First-principles data

Calculations on S3UZr in Pnma with r2SCAN yield a net magnetic moment of 0.00 μB per formula unit.

Calculations on NbO6RuSr2 in I4/m with r2SCAN yield a net magnetic moment of 1.0 μB per formula unit.

With r2SCAN, we obtain for GdLuO3 in Pnma a net magnetic moment of 0.00 μB per formula unit.

Calculations on Cu2HfS4Tl2 in C2/m with r2SCAN yield a net magnetic moment of 0.00 μB per formula unit.

Calculations on Cr2Na2O7 in P-3 with r2SCAN+rVV10 yield a net magnetic moment of 0.00 μB per formula unit.

With PBE, we obtain for CoMo4Ni2Pt in P4/mmm (remark: another spin order may be lower) a net magnetic moment of 1.24 μB per formula unit.

With r2SCANh, we obtain for Cr3Ni2Te6 in P-31m (remark: the magnetic order is undecided) a net magnetic moment of 0.00 μB per formula unit.

With r2SCAN, we obtain for Fe3Ru in P4/mmm a net magnetic moment of 8.85 μB per formula unit.

With r2SCAN, we obtain for half-Heusler AuBiYb a net magnetic moment of 0.00 μB per formula unit.

With HSE06, we obtain for Ni2Pd2Cu in Cmcm (remark: doubtful: the cell isn't fully relaxed; another spin order may be lower) a net magnetic moment of 2.00 μB per formula unit.

Calculations on BaCoO2 in Cmcm with r2SCAN (remark: the magnetic order is undecided) yield a net magnetic moment of 0.00 μB per formula unit.

With r2SCAN, we obtain for InGa3O3N2 in P63mc a net magnetic moment of 0.00 μB per formula unit.

With r2SCAN, we obtain for IrMn2Pt5 in Pbam a net magnetic moment of 8.52 μB per formula unit.

Calculations on AuKTe in P-6m2 with PBE yield a net magnetic moment of 0.00 μB per formula unit.

Calculations on Au3Mn2Ni3 in Pmmm with HISS (remark: doubtful: it relaxed to a cell whose proportions differ from the given one's by over 8%; another spin order may be lower) yield a net magnetic moment of 12.21 μB per formula unit.

Calculations on Mg2SSe in R-3m with r2SCAN yield a net magnetic moment of 0.00 μB per formula unit.

With r2SCAN, we obtain for F6Li2Nb in P-31m a net magnetic moment of 0.00 μB per formula unit.

Calculations on As2GeK2 in Ibam with r2SCAN+rVV10 yield a net magnetic moment of 0.00 μB per formula unit.

With r2SCAN+rVV10, we obtain for GeScTe3 in P-31m a net magnetic moment of 0.00 μB per formula unit.

Calculations on AsInO6Ti in P-31c with r2SCAN yield a net magnetic moment of 0.00 μB per formula unit.

With r2SCAN+rVV10, we obtain for Ba2C3 in C2/m a net magnetic moment of 0.00 μB per formula unit.

Calculations on Cs3F5Fe in C2/m with r2SCAN+U yield a net magnetic moment of 0.00 μB per formula unit.

Calculations on AlGdPd2 in Pnma with PBE+U yield a net magnetic moment of 7.31 μB per formula unit.

Calculations on ClGa in Cmcm with r2SCAN+rVV10 yield a net magnetic moment of 0.00 μB per formula unit.